Computed values

Compound, Case, Theory, ε_inf, measured
CdGeP2 chalcopyrite, on the r2SCAN structure, r2SCAN with independent particles and r2SCAN's gap, 11.1, electronic permittivity = 9.85 (chalcopyrite)